Calculated properties

ZnMnZrS4 in Imma / r²SCAN / bulk modulus K 76 GPa